First-principles data

[r²SCAN+U shifted to the HSE06 gap] CrVWO6 (space group P-31c, no. 163): calculated excess of the optical onset over the energy gap = 0.24 eV, direct absorption onset at α = 10 μm⁻¹ = 3.36 eV, linear absorption coefficient (direct transitions, 589 nm) = 0.00 per μm, theoretical maximum power conversion efficiency of a 0.5 μm thick solar cell from direct absorption = 13.7 %
[r²SCAN shifted to the HSE06 gap] HgAu2O4 (space group I41/a): calculated excess of the optical onset over the energy gap = 0.58 eV, direct absorption onset at α = 10 μm⁻¹ = 3.80 eV, linear absorption coefficient (direct transitions, 589 nm) = 0.00 per μm, theoretical maximum power conversion efficiency of a 0.5 μm thick solar cell from direct absorption = 7.2 %
[r²SCAN+rVV10 shifted to the HSE06 gap] YInSeS (space group P-6m2, no. 187): calculated excess of the optical onset over the energy gap = 1.27 eV, direct absorption onset at α = 10 μm⁻¹ = 2.86 eV, linear absorption coefficient (direct transitions, 589 nm) = 0.00 per μm, theoretical maximum power conversion efficiency of a 0.5 μm thick solar cell from direct absorption = 5.3 %
[r²SCAN shifted to the HSE06 gap] Cu3Mg2SbO6 (space group R-3c, no. 167): calculated excess of the optical onset over the energy gap = 1.00 eV, direct absorption onset at α = 10 μm⁻¹ = 3.89 eV, linear absorption coefficient (direct transitions, 589 nm) = 0.00 per μm, theoretical maximum power conversion efficiency of a 0.5 μm thick solar cell from direct absorption = 2.0 %
[r²SCAN shifted to the HSE06 gap] Cu3TeS3Cl (space group R3m, no. 160): calculated excess of the optical onset over the energy gap = 0.06 eV, direct absorption onset at α = 10 μm⁻¹ = 2.28 eV, linear absorption coefficient (direct transitions, 589 nm) = 4.8 per μm, theoretical maximum power conversion efficiency of a 0.5 μm thick solar cell from direct absorption = 22.5 %
[r²SCAN+rVV10 shifted to the HSE06 gap] CaLaAsTe (space group R3m, no. 160): calculated excess of the optical onset over the energy gap = 0.68 eV, direct absorption onset at α = 10 μm⁻¹ = 2.11 eV, linear absorption coefficient (direct transitions, 589 nm) = 10 per μm, theoretical maximum power conversion efficiency of a 0.5 μm thick solar cell from direct absorption = 13.7 %
[r²SCAN shifted to the HSE06 gap] Bi2CuSbS5 (space group Cmc2_1, no. 36): calculated excess of the optical onset over the energy gap = 0.16 eV, direct absorption onset at α = 10 μm⁻¹ = 2.15 eV, linear absorption coefficient (direct transitions, 589 nm) = 8.6 per μm, theoretical maximum power conversion efficiency of a 0.5 μm thick solar cell from direct absorption = 28.6 %
[r²SCAN+rVV10 shifted to the HSE06 gap] Cs3NaAu2P2 (space group Pm): calculated excess of the optical onset over the energy gap = 0.12 eV, direct absorption onset at α = 10 μm⁻¹ = 1.99 eV, linear absorption coefficient (direct transitions, 589 nm) = 13 per μm, theoretical maximum power conversion efficiency of a 0.5 μm thick solar cell from direct absorption = 29.4 %
[r²SCAN shifted to the HSE06 gap] beta-Ga2Se3: calculated excess of the optical onset over the energy gap = 0.15 eV, direct absorption onset at α = 10 μm⁻¹ = 2.91 eV, linear absorption coefficient (direct transitions, 589 nm) = 0.00 per μm, theoretical maximum power conversion efficiency of a 0.5 μm thick solar cell from direct absorption = 16.5 %
[r²SCAN+rVV10 shifted to the HSE06 gap] Ag2Ga2Te3S (space group C2, no. 5): calculated excess of the optical onset over the energy gap = 0.18 eV, direct absorption onset at α = 10 μm⁻¹ = 2.46 eV, linear absorption coefficient (direct transitions, 589 nm) = 4.8 per μm, theoretical maximum power conversion efficiency of a 0.5 μm thick solar cell from direct absorption = 27.7 %
[r²SCAN+U shifted to the HSE06 gap] Ca4Mn3AlO10 (space group Pm): calculated excess of the optical onset over the energy gap = 0.62 eV, direct absorption onset at α = 10 μm⁻¹ = 2.81 eV, linear absorption coefficient (direct transitions, 589 nm) = 0.29 per μm, theoretical maximum power conversion efficiency of a 0.5 μm thick solar cell from direct absorption = 12.5 %
[r²SCAN+rVV10 shifted to the HSE06 gap] Tl2NbBr4Cl2 (space group C2/m, no. 12): calculated excess of the optical onset over the energy gap = 0.16 eV, direct absorption onset at α = 10 μm⁻¹ = 2.88 eV, linear absorption coefficient (direct transitions, 589 nm) = 0.047 per μm, theoretical maximum power conversion efficiency of a 0.5 μm thick solar cell from direct absorption = 12.3 %
[r²SCAN+rVV10 shifted to the HSE06 gap] ErPuI6 (space group R-3, no. 148) (remark: 4f levels left out): calculated excess of the optical onset over the energy gap = 0.29 eV, direct absorption onset at α = 10 μm⁻¹ = 4.57 eV, linear absorption coefficient (direct transitions, 589 nm) = 0.00 per μm, theoretical maximum power conversion efficiency of a 0.5 μm thick solar cell from direct absorption = 5.1 %
[r²SCAN shifted to the HSE06 gap] Cs4CdZnPb2 (space group C2/m, no. 12): calculated excess of the optical onset over the energy gap = 0.30 eV, direct absorption onset at α = 10 μm⁻¹ = 1.40 eV, linear absorption coefficient (direct transitions, 589 nm) = 66 per μm, theoretical maximum power conversion efficiency of a 0.5 μm thick solar cell from direct absorption = 18.3 %
[r²SCAN shifted to the HSE06 gap+SOC] NaInTe (space group Cmcm, no. 63): calculated excess of the optical onset over the energy gap = 0.09 eV, theoretical maximum power conversion efficiency of a 0.5 μm thick solar cell from direct absorption = 6.3 %
[r²SCAN+rVV10 shifted to the HSE06 gap] Ga2TeSeS (space group Cc, no. 9): calculated excess of the optical onset over the energy gap = 0.09 eV, direct absorption onset at α = 10 μm⁻¹ = 2.15 eV, linear absorption coefficient (direct transitions, 589 nm) = 6.9 per μm, theoretical maximum power conversion efficiency of a 0.5 μm thick solar cell from direct absorption = 28.8 %
[r²SCAN+rVV10 shifted to the HSE06 gap] Na2CaNpTe4 (space group P2/m): calculated excess of the optical onset over the energy gap = 0.36 eV, direct absorption onset at α = 10 μm⁻¹ = 1.77 eV, linear absorption coefficient (direct transitions, 589 nm) = 12 per μm, theoretical maximum power conversion efficiency of a 0.5 μm thick solar cell from direct absorption = 23.5 %
[r²SCAN shifted to the HSE06 gap] Rb2K3RuO6 (space group C2/m, no. 12): calculated excess of the optical onset over the energy gap = 0.05 eV, direct absorption onset at α = 10 μm⁻¹ = 1.50 eV, linear absorption coefficient (direct transitions, 589 nm) = 0.00 per μm, theoretical maximum power conversion efficiency of a 0.5 μm thick solar cell from direct absorption = 23.2 %
[r²SCAN+rVV10 shifted to the HSE06 gap] U2SnS6 (space group C2/m, no. 12): calculated excess of the optical onset over the energy gap = 0.14 eV, direct absorption onset at α = 10 μm⁻¹ = 1.79 eV, linear absorption coefficient (direct transitions, 589 nm) = 18 per μm, theoretical maximum power conversion efficiency of a 0.5 μm thick solar cell from direct absorption = 27.4 %
[r²SCAN shifted to the HSE06 gap] Li3TbDy2Se6 (space group C2/m, no. 12) (remark: 4f levels left out): calculated excess of the optical onset over the energy gap = 1.14 eV, direct absorption onset at α = 10 μm⁻¹ = 3.52 eV, linear absorption coefficient (direct transitions, 589 nm) = 0.00 per μm, theoretical maximum power conversion efficiency of a 0.5 μm thick solar cell from direct absorption = 0.9 %
[r²SCAN+rVV10 shifted to the HSE06 gap] KAuSe2 (space group P4/mbm, no. 127): calculated excess of the optical onset over the energy gap = 0.52 eV, direct absorption onset at α = 10 μm⁻¹ = 2.40 eV, linear absorption coefficient (direct transitions, 589 nm) = 0.97 per μm, theoretical maximum power conversion efficiency of a 0.5 μm thick solar cell from direct absorption = 15.7 %
[r²SCAN+U shifted to the HSE06 gap] BaDyFe2O5 (space group Pmma) (remark: 4f levels left out): calculated excess of the optical onset over the energy gap = 0.41 eV, direct absorption onset at α = 10 μm⁻¹ = 3.25 eV, linear absorption coefficient (direct transitions, 589 nm) = 0.15 per μm, theoretical maximum power conversion efficiency of a 0.5 μm thick solar cell from direct absorption = 8.1 %
[r²SCAN+rVV10 shifted to the HSE06 gap] WMo3Se2S6 (space group P3m1): calculated excess of the optical onset over the energy gap = 0.78 eV, direct absorption onset at α = 10 μm⁻¹ = 2.14 eV, theoretical maximum power conversion efficiency of a 0.5 μm thick solar cell from direct absorption = 13.5 %
[r²SCAN+rVV10 shifted to the HSE06 gap] NaPuBr6 (space group R-3, no. 148): calculated excess of the optical onset over the energy gap = 0.17 eV, direct absorption onset at α = 10 μm⁻¹ = 1.76 eV, linear absorption coefficient (direct transitions, 589 nm) = 16 per μm, theoretical maximum power conversion efficiency of a 0.5 μm thick solar cell from direct absorption = 27.3 %